Simulation summary

When PtZr3Se8 (space group #164) is calculated with r²SCAN+D3(BJ), the lowest optical phonon at the zone centre (negative if imaginary) is 17.55 cm⁻¹.
We ran HSE06+D3(BJ) on 1T-SiTe2 (space group P-3m1) (+2% uniaxial strain along [11-20], other dimensions held) and found that its lowest optical phonon at the zone centre (negative if imaginary) is 85.88 cm⁻¹.
We ran PET-OMAD-S+D3(BJ) (machine-learned potential) on HfCl4 (space group #121) (at the lattice parameters of TiCl4) and found that its lowest optical phonon at the zone centre (negative if imaginary) is 85.79 cm⁻¹.
We ran PET-MAD-S 1.6 (machine-learned potential) on Hg5MgSe4Te2 (space group #156) (-2% isotropic strain within the (0001) plane) and found that its lowest optical phonon at the zone centre (negative if imaginary) is 15.89 cm⁻¹.
When MgCu2GeS2Te2 (space group #42) is calculated with SevenNet-l3i5 (machine-learned potential), the lowest optical phonon at the zone centre (negative if imaginary) is 43.31 cm⁻¹.
When ordered Cd0.25Hg0.75S0.75Se0.25 (space group #160) is calculated with DFT-PBEsol, the lowest optical phonon at the zone centre (negative if imaginary) is 19.58 cm⁻¹.
We ran Stillinger-Weber (force field) on Hg3Zn4Te7 (space group I-4m2) and found that its lowest optical phonon at the zone centre (negative if imaginary) is 24.00 cm⁻¹.
We ran DFT-PBEsol on lithium niobate-type TiMgO3 (+1% isotropic strain within the (10-10) plane) and found that its lowest optical phonon at the zone centre (negative if imaginary) is 235.3 cm⁻¹, its mean electronic relative permittivity is 5.106 and its long-wavelength refractive index (mean over directions) is 2.260. Experimentally, unstrained TiMgO3 (geikielite (hexagonal), R-3) has a refractive index of 2.19 (mean index).
We ran DFT-PBEsol on AlAuHf (space group #216) and found that its lowest optical phonon at the zone centre (negative if imaginary) is 163.4 cm⁻¹ and its birefringence (extraordinary less ordinary index) is 0.000.
When PtBa4P (space group #10) ((010) plane strained biaxially by +1%, remaining dimensions unchanged) is calculated with DFT-r2SCAN, the lowest optical phonon at the zone centre (negative if imaginary) is 46.15 cm⁻¹.
When LuRhAu2 (space group P4/mmm) (on the lattice of ScRhAu2) is calculated with HISS, the lowest optical phonon at the zone centre (negative if imaginary) is 112.0 cm⁻¹.
We ran PET-OMAD-S (machine-learned potential) on La4Mg3Ga (space group R-3m) (at 2 GPa) and found that its lowest optical phonon at the zone centre (negative if imaginary) is 43.52 cm⁻¹.
We ran DFT-PBEsol on CrCdGaF6 (space group P312) and found that its lowest optical phonon at the zone centre (negative if imaginary) is 54.13 cm⁻¹.
When GeS2 (space group #141) is calculated with vdW-DF3-opt1, the lowest optical phonon at the zone centre (negative if imaginary) is -213.5 cm⁻¹.
When AuRb2F (space group #166) is calculated with GAM, the lowest optical phonon at the zone centre (negative if imaginary) is 53.44 cm⁻¹, the mean electronic relative permittivity is 3.242, the long-wavelength refractive index (mean over directions) is 1.800 and the birefringence (extraordinary less ordinary index) is -0.173.
When GaBNAs (space group #187) (under 1 GPa pressure) is calculated with rev-vdW-DF2, the lowest optical phonon at the zone centre (negative if imaginary) is 33.56 cm⁻¹.